When an interstitial P atom in tetragonal Ni4ScGe2 (space group #136) is calculated with r2SCAN meta-GGA, the effective volume of one added phosphorus atom is 14.5 Å³ and the net cell magnetic moment change ΔM for one added P atom is 0.00 Bohr magnetons.